r2SCAN, with a whole hole predicts that double perovskite strontium copper tellurate has a σ_abs at the first O K-edge XAS peak (FCH) of 0.246 Mb, a photon energy of the first O K-edge NEXAFS peak (FCH) of 529.6 eV, a position of the first maximum in the first derivative of the full-core-hole O K-edge XAS spectrum of 529.1 eV and a position of the most intense feature in the oxygen K-edge spectrum calculated with a full 1s hole of 536.8 eV.